Task: estimate the DFT-HSE06 result for beta-CsBiS<sub>2</sub>.
Answer: unit cell volume (16 atoms) 563.3 Å³ and volume per atom 35.21 Å³

Q: What does DFT (LDA) give for Mg<sub>2</sub>SeTe (R3m)?
A: The unit cell volume (hexagonal axes) is 352.1 Å³ and the number of atoms in the cell is 12.

Task: estimate the rev-vdW-DF2 result for diphosphorus trioxide (P2<sub>1</sub>/m).
Answer: unit cell volume 299.6 Å³, number of formula units Z 4 and volume per atom 14.98 Å³

Task: estimate the DFT-r2SCAN result for SrVO<sub>2</sub> (C2/m).
Answer: unit cell volume (Z = 2) 103.0 Å³

Q: What does DFT-r2SCAN give for Ta<sub>2</sub>AlC (R3m)?
A: The unit cell volume (hexagonal axes, 12 atoms) is 171.3 Å³.

Task: estimate the DFT (LDA) result for KTl2Br3 (Immm).
Answer: unit cell volume 398.8 Å³, number of atoms in the cell 12 and volume per atom 33.23 Å³

Q: What does r2SCAN+rVV10 give for FrAgAt2 (I4/mcm)?
A: The unit cell volume is 683.0 Å³ and the number of formula units Z is 4.

Q: What does DFT-PBEsol give for zirconium monotelluride (F-43m)?
A: The unit cell volume is 263.9 Å³, the number of formula units Z is 4 and the volume per atom is 32.99 Å³.

Task: estimate the DFT-r2SCAN result for BiSc2O2 (I4/mmm).
Answer: unit cell volume (Z = 2) 171.2 Å³

Q: What does r2SCAN+rVV10 give for Sn<sub>2</sub>PO<sub>4</sub> (C2)?
A: The unit cell volume (Z = 2) is 251.2 Å³.

Task: estimate the r2SCAN+rVV10 result for (HF)3(NF3) (R3).
Answer: unit cell volume (hexagonal axes, 30 atoms) 334.5 Å³

Q: What does DFT-HSE06 give for Ba4Pd4Li3AuZn4 (R3m)?
A: The unit cell volume (hexagonal axes) is 1203 Å³, the number of atoms in the cell is 48 and the volume per atom is 25.05 Å³.

Q: What does PET-OMat-S (machine-learned potential) give for Cu2ZnSiSSe3 (Cm)?
A: The unit cell volume is 333.8 Å³, the number of formula units Z is 2 and the volume per atom is 20.86 Å³.

Task: estimate the PBE+rVV10L result for CrFeZnIn (P4mm).
Answer: unit cell volume (4 atoms) 60.57 Å³ and volume per atom 15.14 Å³

Task: estimate the DFT-PBE result for MnC2O5 (C2).
Answer: unit cell volume 278.1 Å³, number of atoms in the cell 16 and volume per atom 17.38 Å³

Q: What does PET-MAD-S 1.6 (machine-learned potential) give for BiSAt (P2<sub>1</sub>/m) (remark: doubtful: it relaxed to a cell whose proportions differ from the given one's by over 8%)?
A: The unit cell volume is 224.3 Å³ and the number of formula units Z is 2.

Q: What does CHGNet 0.3.0 (machine-learned potential) give for AgO<sub>2</sub> (Immm)?
A: The unit cell volume (12 atoms) is 173.1 Å³.

Q: What does r2SCAN+rVV10 give for cinnabar mercuric telluride (P3<sub>1</sub>21)?
A: The unit cell volume is 186.9 Å³, the number of atoms in the cell is 6 and the volume per atom is 31.15 Å³.

Task: estimate the SevenNet-0 (machine-learned potential) result for ZrTiNbN<sub>3</sub> (C2/c).
Answer: unit cell volume (24 atoms) 265.4 Å³ and volume per atom 11.06 Å³

Task: estimate the r2SCAN+D3(BJ) result for Hf<sub>3</sub>S<sub>2</sub>SeTe<sub>3</sub> (P31m).
Answer: unit cell volume (9 atoms) 243.9 Å³

Q: What does DFT-r2SCAN give for SrRh3Si2 (P6/mmm)?
A: The unit cell volume is 100.0 Å³ and the number of atoms in the cell is 6.

Q: What does Stillinger-Weber (force field) give for Zn<sub>7</sub>S<sub>4</sub>Se<sub>3</sub> (R3m)?
A: The unit cell volume (hexagonal axes) is 887.6 Å³, the number of atoms in the cell is 42 and the volume per atom is 21.13 Å³.

Task: estimate the DFT-PBEsol result for FeB-type manganese monoboride.
Answer: unit cell volume (8 atoms) 64.54 Å³

Task: estimate the DFT-r2SCAN result for Ba7Cu5 (C2/m).
Answer: unit cell volume 950.9 Å³ and number of atoms in the cell 24

Q: What does SevenNet-0 (machine-learned potential) give for Si<sub>3</sub>Ge<sub>3</sub>N<sub>8</sub> (C2)?
A: The unit cell volume (28 atoms) is 297.4 Å³.

Q: What does DFT-HSE06 give for gallium niobate (I4<sub>1</sub>md)?
A: The unit cell volume is 259.4 Å³ and the number of formula units Z is 4.

Q: What does PET-OMat-S+D3(BJ) (machine-learned potential) give for Zn<sub>2</sub>SCl<sub>2</sub> (P-3m1)?
A: The unit cell volume is 96.10 Å³, the number of atoms in the cell is 5 and the volume per atom is 19.22 Å³.

Q: What does DFT-PBE give for zinc telluride (Pa-3)?
A: The unit cell volume (16 atoms) is 435.0 Å³.

Task: estimate the r2SCAN+U result for SrV4O10 (P-1).
Answer: unit cell volume 385.5 Å³, number of formula units Z 2 and volume per atom 12.85 Å³

Q: What does DFT-r2SCAN give for NaMg<sub>2</sub>Nb<sub>3</sub>WRu (P4/nmm)?
A: The unit cell volume (Z = 2) is 314.2 Å³ and the volume per atom is 19.64 Å³.

Q: What does MACE-MPA-0 (machine-learned potential) give for GeSi<sub>3</sub>O<sub>8</sub> (Pmmm)?
A: The unit cell volume is 101.9 Å³, the number of formula units Z is 1 and the volume per atom is 8.495 Å³.

Q: What does DFT-r2SCAN give for sodium gallate (Pna2<sub>1</sub>)?
A: The unit cell volume is 209.6 Å³, the number of formula units Z is 4 and the volume per atom is 13.10 Å³.